First-principles data

| Compound | Symmetry | Functional | Calculated minimum vertical gap between the valence and conduction bands [eV] |
|---|---|---|---|
| monoclinic K2V2O5 | Cc, no. 9 | r2SCAN+U | 1.13 |